{"compound": "a-Si₂₀.₇Mg₉La₇.₉O₆₂.₃", "method": "r2SCAN+rVV10", "remark": "a learned potential made the glass", "mass density (ρ) [g cm⁻³]": 3.587, "modulus of elasticity in tension [GPa]": 81.058, "average cation CN": 4.833, "mean bond length [Å]": 1.993, "energy of formation ΔEf [eV/atom]": -3.174}
{"compound": "BaGeSiS4", "space_group": "P21/m", "method": "r2SCAN+rVV10 and r2SCAN", "frequency of the strongest IR mode [cm^-1]": 486, "band strength A of the most intense IR absorption [km/mol]": 635, "total IR intensity [km/mol]": 2633, "highest polar LO phonon frequency [cm^-1]": 580}
{"compound": "As₂Te₂S", "space_group": "R-3m", "method": "r2SCAN+rVV10", "vibrational Helmholtz energy A_vib at 50 K [meV/atom]": 21, "vibrational Helmholtz energy A_vib at 100 K [meV/atom]": 15, "vibrational Helmholtz energy A_vib at 200 K [meV/atom]": -12, "vibrational Helmholtz energy A_vib at 298 K [meV/atom]": -50, "vibrational Helmholtz energy A_vib at 600 K [meV/atom]": -212, "vibrational Helmholtz energy A_vib at 1000 K [meV/atom]": -485}
{"compound": "Sc₆Mg₅Sb", "space_group": "Cmmm", "method": "r²SCAN", "shear modulus of elasticity [GPa]": 26.5, "modulus of elasticity in tension [GPa]": 68.7, "ν": 0.29, "calculated density [g cm⁻³]": 3.11, "bulk modulus [GPa]": 55.3, "universal anisotropy index A^U": 7.3}
{"compound": "CsK₂PuCl₆", "space_group": "R3", "method": "r2SCAN+rVV10 shifted to the HSE06 gap", "refractive index in the long-wavelength limit": 1.55, "ε_inf": 2.39, "real part of the complex refractive index at 589 nm": 1.56, "static electronic birefringence": 0.005, "double refraction for 589 nm light": 0.006, "Abbe number (νd)": 57}
{"compound": "CuPt-ordered Ga2AsP", "space_group": "R3m", "system": "interstitial As, in the growth that favours it most", "method": "r2SCAN with HSE06 band edges", "defect formation energy E^f for a mid-gap Fermi level [eV]": 3.86}
{"compound": "Au₆Zn₅Al", "space_group": "C2/m", "method": "r²SCAN", "shortest Au–Al distance [Å]": 2.69, "shortest Au–Zn distance [Å]": 2.70}
{"compound": "La₂O₂(O₂)", "space_group": "C2/m", "method": "r²SCAN", "remark": "without LO-TO splitting", "maximum zone-center phonon frequency (no LO-TO splitting) [cm^-1]": 869}
{"compound": "C10H6O2S2", "space_group": "P21/c", "method": "r2SCAN+rVV10", "per-atom electron population of the occupied S(3p) states": 3.7, "VBM-referenced center of mass of the occupied S 3p partial DOS [eV]": -3.19}
{"compound": "Ag₂HgGeTeS₃", "space_group": "Cm", "system": "vacancy on the Hg sublattice", "method": "the study of a defect in DD-RSH-CAM (with r2SCAN+rVV10's lattice and size correction)", "defect acceptor level above the VBM (DD-RSH-CAM) [eV]": 0.45, "distance of the deepest charge transition level from the closer band edge, calculated with DD-RSH-CAM [eV]": 0.45}
{"compound": "SrPd₄In₂Ga", "space_group": "R-3m", "method": "r²SCAN", "ε2^inter(3 eV)": 7.7, "ε2^inter(5 eV)": 4.6}
{"compound": "HgMg₂Zn₂SeTe₄", "space_group": "Cm", "method": "HSE06", "theoretical band gap Eg [eV]": 1.2}
{"compound": "Cu₃CrSe₄", "space_group": "P-43m", "method": "r²SCAN", "phonon cutoff frequency [cm^-1]": 328, "phonon band center [cm^-1]": 163, "Debye temperature from the first moment of the phonon density of states [K]": 313, "largest phonon band gap [cm^-1]": 103, "ZPE [meV/atom]": 30.3, "cv at 298 K [J g⁻¹ K⁻¹]": 0.336}
{"compound": "In₂Ta₃S₆", "space_group": "R32", "method": "r²SCAN", "colour parameter L*": 62, "CIELAB red-green coordinate a*": 7, "b* value": -11, "CIE 1976 a,b chroma": 13}
{"compound": "Ba₂MnPd₃Sb₄", "space_group": "P-4m2", "system": "(001) facet, terminated by Pd over 2 Sb", "method": "r2SCAN+rVV10", "vacuum work function [eV]": 4.6}
{"compound": "LuB2C", "space_group": "Pbam", "system": "N substituting for C, 1 in 8", "method": "HSE06", "remark": "doubtful: it includes the strain energy of another functional's geometry", "substitutional energy [eV]": -0.6}